- Ca3Mg2Zn in Cmcm: r2SCAN E_hull 95 meV/atom, cohesive energy 1.91 eV per atom, DOS(E_F) 0.72 per eV per atom, bare electronic specific heat coefficient γ 10.20 mJ/(mol K²), ρ_calc 2.19 g/cc
- AlTa2Ti in P4/mmm: r2SCAN E_hull 72 meV/atom, cohesive energy 6.24 eV per atom, DOS(E_F) 1.01 per eV per atom, bare electronic specific heat coefficient γ 9.52 mJ/(mol K²), ρ_calc 10.61 g/cc, E_form (SOC) -0.189 eV per atom
- OPRuY in P4/nmm, +1% biaxial strain in the (001) plane, other dimensions held: PBEsol+DMFT coefficient of the T-linear term in the electronic heat capacity 4.028 mJ/(mol K²)
- GdPd2Si in Pnma: PBEsol+DMFT coefficient of the T-linear term in the electronic heat capacity 3.420 mJ/(mol K²)
- AlCuGa in F-43m: r2SCAN E_hull 0.0 meV/atom, cohesive energy 3.61 eV per atom, DOS(E_F) 0.25 per eV per atom, bare electronic specific heat coefficient γ 1.80 mJ/(mol K²), ρ_calc 5.69 g/cc
- SnTi3 in Pm-3m, -1.2% biaxial strain in the (110) plane: PBEsol+DMFT coefficient of the T-linear term in the electronic heat capacity 18.392 mJ/(mol K²)
- Ag2AlGaSe4 in I-4: r2SCAN+rVV10 phonon entropy S_ph(50 K) 60.8 J/(mol K), phonon entropy S_ph(100 K) 134.4 J/(mol K), phonon entropy S_ph(200 K) 242.4 J/(mol K), phonon entropy S_ph(298 K) 314.4 J/(mol K), phonon entropy S_ph(600 K) 449.6 J/(mol K), phonon entropy S_ph(1000 K) 550.4 J/(mol K)
- CaLa3Ru in Pmmm: r2SCAN E_hull 53 meV/atom, cohesive energy 4.20 eV per atom, DOS(E_F) 1.08 per eV per atom, bare electronic specific heat coefficient γ 12.75 mJ/(mol K²), ρ_calc 5.01 g/cc
- corundum-type Ti2O3 in R-3c, (11-20) surface, 5.0 Å film: PBEsol+DMFT coefficient of the T-linear term in the electronic heat capacity 12.530 mJ/(mol K²)
- Ba2IrPt3Sb4 in P-4m2: r2SCAN E_hull 54 meV/atom, cohesive energy 4.63 eV per atom, DOS(E_F) 0.57 per eV per atom, bare electronic specific heat coefficient γ 13.4 mJ/(mol K²), ρ_calc 10.6 g/cc, E_form (SOC) -0.763 eV per atom
- NbO6SrV in P2_1/c: PET-MAD, harmonic, on a structure that the potential relaxed and DFT didn't ω_upper/ω_lower of the lowest phonon gap (MLIP, 1 if none) 1.17, zero-point energy from a machine-learned potential 67.1 meV/atom, MLIP vibrational entropy S_vib at 298 K 190.8 J/(mol K)
- Ag3Zn in Pmmn: r2SCAN E_hull 18 meV/atom, cohesive energy 2.53 eV per atom, DOS(E_F) 0.25 per eV per atom, bare electronic specific heat coefficient γ 2.36 mJ/(mol K²), ρ_calc 9.82 g/cc
- Al2SbBi in P-4m2: PET-OMAD-S (machine-learned potential) lowest zone-center optical phonon frequency (negative if imaginary) 56.75 1/cm, average linear thermal expansion coefficient at 300 K 5.358 ppm/°C, Grüneisen parameter at 300 K 0.596, C_P(T = 300 K) 92.36 J/(mol K), S_298.15 143.88 J/(mol K)
- BaNbO6Ta3 in Pmmm: PBEsol+DMFT coefficient of the T-linear term in the electronic heat capacity 6.16 mJ/(mol K²)
- FeS2Tl in C2/m: PBEsol+DMFT (remark: not the ground state) coefficient of the T-linear term in the electronic heat capacity 7.432 mJ/(mol K²)
- Cu2GeV in I4/mmm, -1% uniaxial strain along [110]: PBEsol+DMFT coefficient of the T-linear term in the electronic heat capacity 15.636 mJ/(mol K²)
- Ta in P-421m: r2SCAN superconducting gap Δ 0.41 meV, relative variation of the superconducting energy gap Δ 28 %, London penetration length 140 nm, superconducting coherence length 51 nm, Sommerfeld constant γ including the electron-phonon factor (1 + λ) 3.5 mJ/(K² mol of formula units), electronic density of states N(E_F) for both spin directions 0.91 per eV per atom; vs expt.: Ta (Im-3m): Sommerfeld coefficient 6.15 mJ/(mol K²)
- CaZrSb2 in R-3m: r2SCAN+rVV10 E_hull 0.0 meV/atom, cohesive energy 4.44 eV per atom, DOS(E_F) 0.20 per eV per atom, bare electronic specific heat coefficient γ 1.88 mJ/(mol K²), ρ_calc 5.57 g/cc, E_form (SOC) -0.999 eV per atom
- Nb3O in R-3c: r2SCAN E_hull 142 meV/atom, cohesive energy 6.50 eV per atom, DOS(E_F) 0.62 per eV per atom, bare electronic specific heat coefficient γ 5.84 mJ/(mol K²), ρ_calc 8.22 g/cc
- AlFe3Si2(110) in P4/mmm, 5.8 Å film: PBEsol+DMFT coefficient of the T-linear term in the electronic heat capacity 42.726 mJ/(mol K²)
- Be7Rh2 in Cmcm: r2SCAN E_hull 0.0 meV/atom, cohesive energy 4.63 eV per atom, DOS(E_F) 0.31 per eV per atom, bare electronic specific heat coefficient γ 6.66 mJ/(mol K²), ρ_calc 5.59 g/cc
- AlInO3 in P6_3/mmc: PET-OMAD-S (machine-learned potential) S_298.15 80.95 J/(mol K)
- PtRh4 in I4/m: PBEsol+DMFT coefficient of the T-linear term in the electronic heat capacity 19.715 mJ/(mol K²)
- AgAu2Ca4Pt in R-3m: r2SCAN E_hull 39 meV/atom, cohesive energy 3.69 eV per atom, DOS(E_F) 0.69 per eV per atom, bare electronic specific heat coefficient γ 12.96 mJ/(mol K²), ρ_calc 7.71 g/cc, E_form (SOC) -0.711 eV per atom
- CdSb2 in I4_122: r2SCAN lowest zone-center optical phonon frequency (negative if imaginary) 37.59 1/cm, average linear thermal expansion coefficient at 300 K 9.003 ppm/°C, Grüneisen parameter at 300 K 0.719, C_P(T = 300 K) 73.50 J/(mol K), S_298.15 140.43 J/(mol K)
- AgPt in P4/nmm: PET-OMAD-S (machine-learned potential) lowest zone-center optical phonon frequency (negative if imaginary) 75.54 1/cm, average linear thermal expansion coefficient at 300 K 12.20 ppm/°C, Grüneisen parameter at 300 K 2.408, C_P(T = 300 K) 49.64 J/(mol K), S_298.15 80.52 J/(mol K)
- 58.6ZrO2·14.9La2O3·13.8TiO2·12.6SiO2 glass: r2SCAN+rVV10 (remark: a learned potential made the glass) S_vib at T = 300 K 2.39 k_B per atom, zero-point vibrational energy 68.7 meV/atom
- Al2MnV, (110)-oriented slab, about 12 Å thick, with Ga for the outermost Al: PBEsol+DMFT coefficient of the T-linear term in the electronic heat capacity 16.040 mJ/(mol K²)
- La3RuZn2 in P4/mmm, -2.4% biaxial strain in the (001) plane: PBEsol+DMFT coefficient of the T-linear term in the electronic heat capacity 15.744 mJ/(mol K²)
- Mo6S8Sb in R-3: r2SCAN E_hull 88 meV/atom, cohesive energy 4.70 eV per atom, DOS(E_F) 0.46 per eV per atom, bare electronic specific heat coefficient γ 16.1 mJ/(mol K²), ρ_calc 5.72 g/cc, E_form (SOC) -0.699 eV per atom
- CoNiPt2 in Cmmm: r2SCAN E_hull 3 meV/atom, cohesive energy 5.32 eV per atom, DOS(E_F) 0.70 per eV per atom, bare electronic specific heat coefficient γ 6.60 mJ/(mol K²), ρ_calc 15.85 g/cc, E_form (SOC) -0.127 eV per atom
- Nd2Ni7P4 in Pmn21: r2SCAN E_hull 0.0 meV/atom, DOS(E_F) 0.58 per eV per atom, bare electronic specific heat coefficient γ 17.8 mJ/(mol K²), ρ_calc 7.65 g/cc